First-principles data

Compound	Space group	Functional	H s partial density of states at the Fermi level [per eV per atom of any kind]
Mg2RhH6	Fm-3m	r2SCAN	0.093
NaMgPtH6	F-43m	r2SCAN	0.100